orthorhombic LaZnAg3Si2 (space group Amm2) | r2SCAN meta-GGA (remark: doubtful: the k-mesh, or the interpolation on it, may be too coarse) | density of states within about 0.2 eV of the Fermi level 0.299 states/eV per atom
tetragonal Mg3Y (space group I4/mmm) | DFT (PBEsol) | density of states within about 0.2 eV of the Fermi level 0.640 states/eV per atom
rhombohedral Ca2Ni3As (space group R-3m) | optB88-vdW | density of states within about 0.2 eV of the Fermi level 0.556 states/eV per atom
dhcp aluminum, biaxially strained by +2.25% in the (0001) plane | DFT-LDA | density of states within about 0.2 eV of the Fermi level 0.392 states/eV per atom | mean Fermi velocity 12.93 10⁵ m/s | energy relative to the unstrained cell 7.398 meV/atom | mean in-plane stress, positive in tension 2.854 GPa
tetragonal AgCoPd2As2 (space group P-4m2) | AM05 | density of states within about 0.2 eV of the Fermi level 0.654 states/eV per atom | spin polarisation near the Fermi level 1.13 % | largest spin moment on one atom 1.095 μB
cubic Ca8Cu (space group Fm-3m) | DFT-LDA (remark: doubtful) | density of states within about 0.2 eV of the Fermi level 1.271 states/eV per atom
rhombohedral ordered Y2LiIn0.5Ga0.5 (space group R-3m) | MS0 | density of states within about 0.2 eV of the Fermi level 0.701 states/eV per atom
tetragonal TiNi2Al3 (space group P4/mmm) | DFT (PBEsol) | density of states within about 0.2 eV of the Fermi level 0.566 states/eV per atom
Pt5Cu (space group P-62m), +3.6% shear strain between [0001] and [1-100] | HSE06 hybrid DFT | density of states within about 0.2 eV of the Fermi level 1.182 states/eV per atom | energy relative to the unstrained cell 1.993 meV/atom | shear stress 1.087 GPa
tetragonal Zr2N (space group P4_2/mnm) | WC | density of states within about 0.2 eV of the Fermi level 0.510 states/eV per atom
trigonal HfNbS3Te (space group P3m1), uniaxial [1-100] strain of -0.75% | vdW-DF-cx (remark: doubtful) | density of states within about 0.2 eV of the Fermi level 0.557 states/eV per atom
tetragonal Sc3BiTe2 (space group I4/mmm) | HSE06 hybrid DFT | density of states within about 0.2 eV of the Fermi level 0.499 states/eV per atom
monoclinic SrN (strontium mononitride) (space group C2/m) | MS1 | density of states within about 0.2 eV of the Fermi level 0.476 states/eV per atom
rhombohedral SrCd2Au2Al2 (space group R-3m) | rev-vdW-DF2 | density of states within about 0.2 eV of the Fermi level 0.407 states/eV per atom
monoclinic NiSn (space group C2/m) | HISS | density of states within about 0.2 eV of the Fermi level 0.210 states/eV per atom
orthorhombic Nb4N3 (space group Cmmm) | DFT (PBEsol) | density of states within about 0.2 eV of the Fermi level 0.442 states/eV per atom
trigonal ordered Ti0.5Zr0.5S0.5Se1.5 (space group P3m1), fixed TiMoSSe3 cell | rVV10 | density of states within about 0.2 eV of the Fermi level 0.347 states/eV per atom
orthorhombic InGa2Si (space group Pmmm), fixed InGa2Al cell | DFT (PBEsol) (remark: doubtful: the k-mesh, or the interpolation on it, may be too coarse) | density of states within about 0.2 eV of the Fermi level 0.435 states/eV per atom | mean Fermi velocity 9.799 10⁵ m/s
hexagonal TiCoSi (space group P-62m) | SCAN+rVV10 | density of states within about 0.2 eV of the Fermi level 0.633 states/eV per atom
monoclinic GeSn4C (space group Cm) | v2-sregTM | density of states within about 0.2 eV of the Fermi level 0.135 states/eV per atom
Pt2Mo-type VNi2 (space group Immm), biaxially strained by -0.8% in the (001) plane | DFT-LDA | density of states within about 0.2 eV of the Fermi level 0.833 states/eV per atom | mean Fermi velocity 3.560 10⁵ m/s
W3Mo5 (space group P4/mmm) | r2SCAN+rVV10 (remark: doubtful) | density of states within about 0.2 eV of the Fermi level 0.440 states/eV per atom
tetragonal V3S2 (space group I4/mmm), fixed Ta3S2 cell | r2SCAN meta-GGA | density of states within about 0.2 eV of the Fermi level 0.873 states/eV per atom
Pd8TeS (space group P-4), +4.5% shear strain between [110] and [001] | vdW-DF | density of states within about 0.2 eV of the Fermi level 0.484 states/eV per atom